{"formula": "rubidium lithium rhodium bromide Rb2LiRhBr6", "sg": "P-3m1", "xc": "HSE06", "unit cell volume [Å³]": 314.3, "number of atoms in the cell": 10, "volume per atom [Å³]": 31.43}
{"formula": "promethium niobium nitride Pm3Nb2N6", "sg": "I4/mmm", "xc": "r²SCAN", "unit cell volume (22 atoms) [Å³]": 317.5}
{"formula": "Sr2InRhO6", "sg": "P21/c", "xc": "r²SCAN", "unit-cell volume (20 atoms) [Å³]": 260.6}
{"formula": "NbCrC", "sg": "P4/nmm", "xc": "PBEsol", "volume of the unit cell (6 atoms) [Å³]": 67.98}
{"formula": "iridium platinum silicide IrPtSi2", "sg": "Pmc21", "xc": "BEEF-vdW", "conventional cell volume [Å³]": 119.9, "number of formula units Z": 2}
{"formula": "RbSb(CO3)F2", "sg": "P1", "xc": "r²SCAN", "cell volume [Å³]": 147.4, "number of formula units Z": 1}
{"formula": "SnSi5C3Ge3", "sg": "P3m1", "xc": "SevenNet-0 (machine-learned potential)", "remark": "doubtful: it relaxed to a cell whose proportions differ from the given one's by over 8%", "unit cell volume [Å³]": 195.2, "number of atoms in the cell": 12}
{"formula": "Al3S4", "sg": "C2/m", "xc": "OFR2", "volume of the unit cell [Å³]": 243.6, "number of formula units Z": 2, "volume per atom [Å³]": 17.40}
{"formula": "TbTiO3F", "sg": "P21/c", "xc": "r²SCAN", "cell volume V [Å³]": 286.6, "number of formula units Z": 4}
{"formula": "Cs2Co3N2S", "sg": "P6/mmm", "xc": "PET-OMat-S (machine-learned potential)", "volume of the unit cell [Å³]": 224.5, "number of formula units Z": 1}
{"formula": "titanium nickel palladium germanide Ti3NiPd2Ge3", "sg": "Amm2", "xc": "PBE", "cell volume (Z = 2) [Å³]": 274.6, "volume per atom [Å³]": 15.25}
{"formula": "AuIn2", "sg": "I4/mcm", "xc": "SevenNet-0 (machine-learned potential)", "unit cell volume (Z = 4) [Å³]": 282.7}
{"formula": "C14 CaMg2", "xc": "MACE-MPA-0 (machine-learned potential)", "cell volume V [Å³]": 340.5, "number of formula units Z": 4, "volume per atom [Å³]": 28.38}
{"formula": "ZrNi3Ge2", "sg": "C2/m", "xc": "r²SCAN", "unit cell volume (36 atoms) [Å³]": 498.2}
{"formula": "niobium molybdenum oxide Nb2MoO6", "sg": "Pbcn", "xc": "r²SCAN", "volume of the unit cell [Å³]": 411.1, "number of atoms in the cell": 36, "volume per atom [Å³]": 11.42}
{"formula": "Sn2Te3", "sg": "C2/m", "xc": "r²SCAN+rVV10", "conventional cell volume (10 atoms) [Å³]": 317.7}